First-principles data

With DFT-LDA, we obtain for orthorhombic SnGe8Si3 in Pmm2 a conventional cell volume (Z = 1) of 264.2 Å³.
With r2SCAN+rVV10, we obtain for Be2In2Al2SeS7 in P1 a unit-cell volume (14 atoms) of 292.2 Å³.
Calculations on orthorhombic CuGaSSe in I2_12_12_1 with WC yield a volume of the conventional unit cell (Z = 4) of 326.3 Å³.
With DFT (PBEsol), we obtain for tetragonal Nb5Si3 in I4/mcm a unit cell volume of 505.6 Å³ and a number of formula units Z of 4.
Calculations on orthorhombic La3GeTe2 in Immm with r2SCAN+rVV10 yield a cell volume of 394.3 Å³ and a number of formula units Z of 2.
With DFT (PBE), we obtain for cubic V3Pt in Pm-3m a unit cell volume (4 atoms) of 56.16 Å³.
Calculations on CaMg2Bi2 in P-3m1 with PET-OMat-S (machine-learned potential) yield a unit cell volume (5 atoms) of 154.3 Å³.
With PET-MAD-S 1.6+D3(BJ) (machine-learned potential), we obtain for triclinic C11H17NO3 in P1 (remark: doubtful: the cell isn't fully relaxed) a unit cell volume of 272.0 Å³ and a number of atoms in the cell of 32.
With r2SCAN+D4, we obtain for NH4Cl phase III a unit cell volume of 55.32 Å³, a number of atoms in the cell of 6 and a volume per atom of 9.220 Å³.
With DFT (PBEsol), we obtain for tetragonal Zn4Se3Te in I-42m a unit cell volume of 378.6 Å³, a number of formula units Z of 2 and a volume per atom of 23.66 Å³.
With DFT-LDA, we obtain for MgS in P63mc a unit-cell volume (8 atoms) of 179.4 Å³.
Calculations on tetragonal Rb4Mn3F11 in P4mm with r2SCAN+U yield a cell volume (Z = 1) of 303.7 Å³ and a volume per atom of 16.87 Å³.
With DFT (r2SCAN), we obtain for ZnTi3N2 in P63/mmc a unit-cell volume (Z = 2) of 142.3 Å³.
With DFT (r2SCAN), we obtain for monoclinic LiCu3Ni2Ge2S8 in P2 a unit cell volume of 291.8 Å³ and a number of formula units Z of 1.
Calculations on Zr3Hg in Pm-3n with DFT (r2SCAN) yield a volume of the conventional unit cell (8 atoms) of 174.2 Å³.
Calculations on rhombohedral SrCa2Cu9 in R-3m with DFT (PBEsol) yield a cell volume V (hexagonal axes) of 576.6 Å³ and a number of formula units Z of 3.
Calculations on cubic CsRa4B3N6 in Im-3m with DFT (r2SCAN) yield a unit cell volume (Z = 2) of 598.1 Å³.
With DFT (r2SCAN), we obtain for tetragonal MnGaAl in I4/mmm a volume of the conventional unit cell (Z = 4) of 180.1 Å³.
With PET-OMat-S (machine-learned potential), we obtain for SrPdZnGe2 in I-4m2 a unit cell volume (Z = 2) of 203.5 Å³.
Calculations on SiSnO4 in Cmmm with rigid-ion Morse (force field) yield a unit cell volume of 121.0 Å³ and a number of atoms in the cell of 12.
Calculations on tetragonal Hf4ZnGa in I422 with hybrid DFT (HSE06) yield a cell volume of 237.6 Å³ and a number of formula units Z of 2.
With HISS, we obtain for orthorhombic Gd2Co5IrPt4 in Immm (remark: doubtful: the cell isn't fully relaxed) a volume of the unit cell of 411.4 Å³, a number of atoms in the cell of 24 and a volume per atom of 17.14 Å³.
With DFT (PBE), we obtain for monoclinic Mg5ZnO6 in P2/m a cell volume V (12 atoms) of 116.2 Å³.
Calculations on monoclinic PdNi3Sn2Si2 in Pm with DFT (PBEsol) yield a cell volume V (8 atoms) of 120.3 Å³.